Q: What does PET-MAD-S 1.6 (machine-learned potential) give for Na2PbGeTe4 [I-42m]?
A: The unit-cell volume (16 atoms) is 499.5 Å³.

Task: estimate the DFT (LDA) result for Na2BeGeSb2 [P3m1].
Answer: unit-cell volume (6 atoms) 146.5 Å³ and volume per atom 24.41 Å³

Task: estimate the optB88-vdW result for PtAu [R-3m].
Answer: unit cell volume (hexagonal axes) 100.6 Å³ and number of formula units Z 3

Task: estimate the DFT-PBEsol result for Sc4AuAg2Cd [R-3m].
Answer: unit cell volume (hexagonal axes, 24 atoms) 471.9 Å³

Q: What does BKS (force field) give for alpha-cristobalite SiO2 [P41212]?
A: The volume of the conventional unit cell is 158.2 Å³, the number of atoms in the cell is 12 and the volume per atom is 13.18 Å³.

Task: estimate the DFT-PBE result for pyrite-type PdSe2.
Answer: unit-cell volume (Z = 4) 246.3 Å³

Q: What does DFT-r2SCAN give for MoWO3 [R3c]?
A: The unit cell volume (hexagonal axes) is 315.3 Å³ and the number of atoms in the cell is 30.

Q: What does DFT-HSE06 give for Cu3VSe3Te [R3m]?
A: The conventional cell volume (hexagonal axes, 24 atoms) is 567.5 Å³.

Q: What does DFT-r2SCAN give for BaPbRhGe2 [Fmm2]?
A: The volume of the conventional unit cell is 475.9 Å³, the number of atoms in the cell is 20 and the volume per atom is 23.79 Å³.

Q: What does DFT-r2SCAN give for Hf2ZrIn3 [Cmmm]?
A: The volume of the unit cell (Z = 2) is 258.5 Å³.

Q: What does vdW-DF3-opt2 give for L21 Co2MnGe?
A: The volume of the conventional unit cell (Z = 4) is 184.2 Å³.

Task: estimate the DFT-PBE result for Rb2LiAu3 [P-3m1].
Answer: cell volume V 202.3 Å³ and number of formula units Z 1

Q: What does r2SCAN+SOC give for CaZr2Pd2 [I4/mmm]?
A: The volume of the conventional unit cell (10 atoms) is 231.8 Å³ and the volume per atom is 23.18 Å³.

Task: estimate the DFT (LDA) result for graphite (C) [P6_3/mmc].
Answer: volume of the conventional unit cell 34.58 Å³ and number of atoms in the cell 4

Task: estimate the PET-OMAD-S (machine-learned potential) result for Ag6InSi [P4/mmm].
Answer: cell volume (Z = 1) 135.3 Å³

Q: What does r2SCAN+U+rVV10 give for Rb3Co2Cl8 [R-3m]?
A: The cell volume V (hexagonal axes, 39 atoms) is 1132 Å³.

Q: What does r2SCAN+rVV10 give for Ag18Bi5HfSe18 [P1]?
A: The unit cell volume is 984.5 Å³, the number of formula units Z is 1 and the volume per atom is 23.44 Å³.

Q: What does DFT-PBEsol give for VFe [Pm-3m]?
A: The unit cell volume (2 atoms) is 22.86 Å³.

Q: What does DFT-r2SCAN give for Tl2AlGaS4 [I-42m]?
A: The unit cell volume (16 atoms) is 400.7 Å³.

Task: estimate the rev-vdW-DF2 result for FePTe3 [R-3].
Answer: cell volume (hexagonal axes, 30 atoms) 698.5 Å³ and volume per atom 23.28 Å³

Task: estimate the PET-OMat-S (machine-learned potential) result for Li3VO4 [I4/mmm].
Answer: unit cell volume (16 atoms) 135.4 Å³ and volume per atom 8.463 Å³

Task: estimate the DFT-r2SCAN result for Ba3PbSn2O9 [P-3m1].
Answer: cell volume V (15 atoms) 220.3 Å³

Q: What does MACE-MPA-0 (machine-learned potential) give for In2Al2PSb2As [Pmm2]?
A: The unit cell volume is 228.0 Å³ and the number of formula units Z is 1.

Task: estimate the DFT-r2SCAN result for Ba3Sc4O9 [R-3].
Answer: unit cell volume (hexagonal axes, Z = 3) 691.3 Å³

Q: What does PET-OMat-S (machine-learned potential) give for Ca6AgAuGa4 [I4/mmm]?
A: The unit cell volume (Z = 2) is 595.9 Å³ and the volume per atom is 24.83 Å³.

Q: What does PET-OMat-S (machine-learned potential) give for LiYPdGe [F-43m]?
A: The cell volume V (16 atoms) is 278.5 Å³.

Task: estimate the PET-OMat-S (machine-learned potential) result for hexagonal Pd2Ge [P-62m].
Answer: unit cell volume 138.7 Å³ and number of atoms in the cell 9

Q: What does r2SCAN+D3(BJ)-ATM give for Ba3Zr2Te7 [I4/mmm]?
A: The unit cell volume is 894.3 Å³, the number of formula units Z is 2 and the volume per atom is 37.26 Å³.

Task: estimate the r2SCAN+SOC result for SrAgAl5Ga [P4mm].
Answer: unit cell volume 161.6 Å³, number of atoms in the cell 8 and volume per atom 20.20 Å³

Q: What does r2SCAN+U give for Lu2MnO4 [Pbca]?
A: The volume of the conventional unit cell is 688.8 Å³, the number of formula units Z is 8 and the volume per atom is 12.30 Å³.

Q: What does DFT-r2SCAN give for Re3Fe2B [P6_3/mmc]?
A: The volume of the conventional unit cell (Z = 2) is 151.0 Å³.

Q: What does DFT-r2SCAN give for Sr5PtC2S2 [Cm]?
A: The unit-cell volume (60 atoms) is 1696 Å³.